Calculated properties

Boltzmann equation in r2SCAN+U gives Dy2MnTcO6 (P21/c) (temperature: 300) a ratio of maximum to minimum directional lattice thermal conductivity at 300 K from the Boltzmann transport equation with r2SCAN+U of 1.11, a mean relative phonon linewidth at 300 K (r2SCAN+U) of 3.5 % and a fraction of the lattice thermal conductivity from wave-like tunneling at 300 K in r2SCAN with a Hubbard U correction of 16.51 %.
Boltzmann equation in r2SCAN+U gives Bi₂NiO₆ (P4₂/mnm, no. 136) (remark: without scattering by spins) a ratio of maximum to minimum directional lattice thermal conductivity at 300 K from the Boltzmann transport equation with r2SCAN+U of 1.05, a lowest directional κL at 300 K (r2SCAN+U, phonon BTE) of 10.69 W/(m·K) and a κl,avg at T = 300 K from r²SCAN+U of 10.86 W/(m·K).
Boltzmann equation in r2SCAN+U predicts that Bi2NiMnO6 (C2/c) (remark: without scattering by spins) has a ratio of maximum to minimum directional lattice thermal conductivity at 300 K from the Boltzmann transport equation with r2SCAN+U of 1.07, a lowest directional κL at 300 K (r2SCAN+U, phonon BTE) of 2.41 W/(m·K) and a κl,avg at T = 300 K from r²SCAN+U of 2.49 W/(m·K).
Boltzmann equation in r2SCAN+U gives Mn₂TiO₄ (P4₃22, no. 95) (remark: without scattering by spins) a ratio of maximum to minimum directional lattice thermal conductivity at 300 K from the Boltzmann transport equation with r2SCAN+U of 1.05, a lowest directional κL at 300 K (r2SCAN+U, phonon BTE) of 6.90 W/(m·K) and a κl,avg at T = 300 K from r²SCAN+U of 7.03 W/(m·K).